DFT results

## Ir2PdGa [P4/mmm]
optB86b-vdW results
unit cell volume (4 atoms): 57.64 Å³

## CeRu2Si2 [I4/mmm]
LDA+U results
unit-cell volume (10 atoms): 162.6 Å³
volume per atom: 16.26 Å³

## MgZrRhAl [F-43m]
r²SCAN results
cell volume: 265.8 Å³
number of atoms in the cell: 16
volume per atom: 16.61 Å³

## AgPd [I41/amd]
r²SCAN results
volume of the conventional unit cell (Z = 4): 128.0 Å³

## MnAu2Sn [Fm-3m]
MS2 results
volume of the conventional unit cell: 288.5 Å³
number of atoms in the cell: 16

## BaCaPt2N2 [P-4m2]
PET-MAD-S 1.6 (machine-learned potential) results
unit cell volume: 113.4 Å³
number of formula units Z: 1

## Zr2NiAs2 [P63/mmc]
GGA-PBE results
unit cell volume: 177.0 Å³
number of atoms in the cell: 10

## PtAg3 [Pm-3m]
EAM (force field) results
volume of the unit cell: 63.72 Å³
number of atoms in the cell: 4